At the PET-OMat-S (machine-learned potential) level, Ru₃CoCu₆Al₂ [Cm, no. 8] shows a volume of the unit cell of 304.3 Å³ and a number of formula units Z of 2.